First-principles data

[r2SCAN] AuCd (Cmcm): conventional cell volume (8 atoms) = 155.0 Å³, volume per atom = 19.37 Å³
[HSE06] Cs₂NaInBr₄ (P2/m): volume of the conventional unit cell (Z = 1) = 323.5 Å³
[r2SCAN] CaCdPb (P6̄2m): cell volume (9 atoms) = 249.8 Å³
[PBEsol] Y₃Au (Cmcm): unit-cell volume (16 atoms) = 432.3 Å³
[PBEsol] face-centered cubic Pt: unit cell volume = 60.02 Å³, number of atoms in the cell = 4
[r2SCAN] HfNb₂B₄ (Immm): unit cell volume (Z = 2) = 150.3 Å³
[PET-OMat-S (machine-learned potential)] HfWTi₂Si₄ (Pm): conventional cell volume = 121.4 Å³, number of atoms in the cell = 8
[r2SCAN] Ca₁₂Pt₂Cd₃ (I4/mmm): conventional cell volume (34 atoms) = 1079 Å³, volume per atom = 31.74 Å³